DFT results

r²SCAN run on Pd2Ag3Au4 in C2/m, monoclinic finished: R(450 nm) = 50 %, R(550 nm) = 55 %, R(633 nm) = 60 %, R(650 nm) = 61 %